DFT results

## NiTi3V2(PO4)6 (space group R3)
r2SCAN+U results
mean phonon frequency (Ni): 230 cm-1
mean phonon frequency (Ti): 336 cm-1
mean phonon frequency (V): 227 cm-1
mean phonon frequency (P): 644 cm-1
mean phonon frequency (O): 513 cm-1

## Ba3Sb2O6 (space group P-1), hole transport
HSE06+SOC results
remark: The holes are so heavy that they may hop rather than move in bands, which the calculation assumes
Seebeck coefficient at 300 K (doping 1e+18 per cm³): 648 μV/K
Seebeck coefficient at 300 K (doping 1e+19 per cm³): 450 μV/K
Seebeck coefficient at 300 K (doping 1e+20 per cm³): 254 μV/K
Seebeck coefficient at 300 K (doping 1e+21 per cm³): 61 μV/K

## ZrCoSi (space group Pnma)
r2SCAN+rVV10 results
density of states within about 0.4 eV of the Fermi level: 0.652 states/eV per atom

## TbO(OH) (space group P21/m)
r²SCAN results
mean phonon frequency (Tb): 147 cm-1
mean phonon frequency (O): 400 cm-1
mean phonon frequency (H): 1575 cm-1

## Ba2CaCu3F14 (space group C2/c)
r²SCAN results
volume: 13 Å³/atom

## MgZnO2 (space group R-3m)
r²SCAN results
field gradient Vzz (Mg): 0.198 ×10²¹ V/m²
field gradient's asymmetry (Mg): 0.00
quadrupole coupling size (Mg): 0.952 MHz
highest NQR line (Mg): 0.286 MHz
field gradient Vzz (Zn): -0.36 ×10²¹ V/m²
field gradient's asymmetry (Zn): 0.00

## GeAs2S (space group Pmn21)
r2SCAN+rVV10 results
volume: 22 Å³/atom

## chalcopyrite CuGaTe2 (space group I-42d)
DD-r2SCANH with spin-orbit coupling results
calculated band gap: 1.0 eV
measured: band gap = 1.23 eV (chalcopyrite)

## FeNi5 (space group Cmmm)
r²SCAN results
rms displacement along one axis at 0 K (Fe): 0.039 Å
rms displacement along one axis at 0 K (Ni): 0.039 Å

## FeRh5Ir2 (space group I4/mmm)
r²SCAN results
remark: metallic, and in good metals electrons carry most of the heat
bulk over shear modulus: 1.75
longitudinal sound speed: 5.84 km/s
transverse sound speed: 3.33 km/s
mean sound speed: 3.70 km/s
Debye temperature: 460 K
minimum lattice thermal conductivity: 1.2 W/(m K)

## Mg4CdZnO6 (space group Pm)
r²SCAN results
formation energy: -2.3 eV/atom

## KCaIrH6 (space group F-43m)
r2SCAN shifted to the HSE06 gap+SOC results
onset of direct absorption at 10 per μm: 5.48 eV
direct absorption at 589 nm: 0.00 per μm
efficiency of an ideal solar cell 0.5 μm thick by direct absorption: 0.0 %

## dilithium hydrogen phosphate (space group Pmn21)
HSE06 results
calculated least direct gap: 7.19 eV
calculated band gap with spin-orbit coupling: 7.11 eV

## PbLaCuS3 (space group Pnma)
r²SCAN results
elongation of the equilibrium shape: 1.14
flatness of the equilibrium shape: 1.04
share of the equilibrium shape on its main form of face: 29 %
mean surface energy of the equilibrium shape: 0.433 J/m²
formation energy of a 5 nm particle: -1.262 eV per atom
sphericity of the equilibrium shape: 0.90

## MgSn2O3 (space group Pnma), Sn self-interstitial (Sn_i)
HSE06 results
remark: further charges may be stable
transition level above valence band (+2/0): 0.84 eV
transition level below conduction band (+2/0): 0.78 eV

## GdMnO3 (space group Pnma)
r2SCAN+U results
mean on site force constant (Gd): 203 N/m
mean on site force constant (Mn): 321 N/m
mean on site force constant (O): 170 N/m

## Hg8S3SeTe4 (space group P3m1)
r²SCAN results
remark: without LO-TO splitting
highest zone-center phonon: 251 cm-1

## Ti2Ta2Zn (space group Fmmm)
r²SCAN results
colour CIELAB (L*): 76
colour CIELAB (a*): 1
colour CIELAB (b*): 0.00
colour CIELAB (C*): 1

## scandium niobate (space group Pnc2), O monovacancy (V_O), site 4c at 0.19 0.21 0.29
r2SCAN with HSE06 band edges results
remark: further charges may be stable
unpaired electrons (charge +2): 0.00
unpaired electrons (charge +1): 1
unpaired electrons (charge 0): 0.00

## C16H16Cl2N2O3 (space group P-1)
HSE06 results
calculated least direct gap: 3.60 eV
calculated band gap with spin-orbit coupling: 3.57 eV

## CsKTl2Se4 (space group I422)
PBEsol results
calculated band gap: 1.0 eV

## LaBS3 (space group Pna21)
r²SCAN results
strongest infrared line: 808 cm-1
strongest infrared line's intensity: 556 km/mol
total infrared intensity: 2693 km/mol
highest polar longitudinal frequency: 886 cm-1

## SrCoIn5 (space group P4/mmm)
r²SCAN results
elastic constant (C11): 96.6 GPa
elastic constant (C12): 25.9 GPa
elastic constant (C13): 31.5 GPa
elastic constant (C33): 92.9 GPa
elastic constant (C44): 30.0 GPa
elastic constant (C66): 39.1 GPa

## SrIn2P2 (space group P63/mmc)
r²SCAN results
shear modulus: 38 GPa
Young's modulus: 93 GPa

## MnFe4Zn (space group P-3m1)
r²SCAN results
volume: 12 Å³/atom

## BiPdF6 (space group Fm-3m)
r²SCAN results
magnetisation: 0.076 T
spin polarisation at Fermi level: 100 %

## CaMg9Rh2 (space group I41/amd)
r²SCAN results
width of hyperbolic range: 0.00 eV
mean interband ε2 from 800 to 2500 nm: 55

## La2FeZnC (space group P4/mmm)
r2SCAN+SOC results
orbital moments (spins along c, Fe): 0.051 μB
orbital moments (spins along a, Fe): 0.031 μB

## SrMgSbF (space group P4/nmm), Nd replacing Sr (Nd_Sr)
r2SCAN with HSE06 band edges results
remark: further charges may be stable; 4f levels left out
transition level above valence band (+1/0): 1.38 eV
transition level below conduction band (+1/0): 0.31 eV

## sodalite-type tetracalcium trialuminate, interstitial H atom (H_i)
r2SCAN with HSE06 band edges results
transition level above valence band (+1/0): 3.76 eV
transition level below conduction band (+1/0): 1.81 eV

## cadmium tetraphosphide (space group P21/c)
r²SCAN results
lowest optical phonon at the zone centre (negative if imaginary): 33.17 cm⁻¹
mean lattice thermal conductivity at 300 K: 1.200 W/(m K)
mean lattice thermal conductivity at 300 K with a single isotope of each element: 1.204 W/(m K)

## monoclinic samarium niobate
r2SCAN shifted to the HSE06 gap results
refractive index at 589 nm (along b): 2.08
refractive index at 589 nm (nearly perpendicular to the bc plane): 2.12
refractive index at 589 nm (at 7° from c): 2.19